First-principles data

With PBEsol, we obtain for BaTh₃₁ [Pm-3m, no. 221] a unit cell volume (Z = 1) of 977.0 Å³ and a volume per atom of 30.53 Å³.

Calculations on monoclinic Mg$_2$Cd$_3$ZnO$_6$ [C2/m] with PBE yield a unit cell volume (Z = 2) of 279.0 Å³ and a volume per atom of 11.62 Å³.

With r²SCAN, we obtain for orthorhombic CoOs [Pmma] a unit cell volume (Z = 2) of 49.08 Å³.

Calculations on orthorhombic LaYGe$_2$ [Amm2] with r²SCAN yield a unit cell volume (8 atoms) of 200.3 Å³ and a volume per atom of 25.04 Å³.

With PBEsol, we obtain for ZrIrCuZn [I-4m2] a unit cell volume (Z = 2) of 119.9 Å³.

Calculations on tetragonal ordered Ge$_{0.75}$Si$_{0.25}$ [P$\bar{4}$m2] with Tersoff (force field) yield a unit cell volume of 87.74 Å³, a number of atoms in the cell of 4 and a volume per atom of 21.93 Å³.

With r²SCAN+rVV10, we obtain for cubic SrSiF$_6$ [Fm$\bar{3}$m] a unit cell volume of 545.9 Å³, a number of formula units Z of 4 and a volume per atom of 17.06 Å³.

With HSE06, we obtain for orthorhombic TaVW$_6$ [Cmmm] a unit cell volume (16 atoms) of 251.2 Å³.

Calculations on KYNb2O6 [I-42m] with SevenNet-l3i5 (machine-learned potential) yield a unit cell volume of 260.3 Å³ and a number of atoms in the cell of 20.

Calculations on SO2Cl2 [Fdd2] with r²SCAN+rVV10 yield a unit cell volume of 828.4 Å³ and a number of formula units Z of 8.

With r²SCAN, we obtain for cubic TiMnIrSn [F$\bar{4}$3m] a unit cell volume of 237.7 Å³ and a number of atoms in the cell of 16.

Calculations on hexagonal YPd$_2$Al [P6$_3$/mmc] with LDA yield a unit cell volume (8 atoms) of 142.0 Å³.